Simulation summary

r2SCAN run on TiV2 (P63/mmc) finished: incompressibility K = 121 GPa
r2SCAN+rVV10 run on LaAgSe2 (P212121) finished: incompressibility K = 49.1 GPa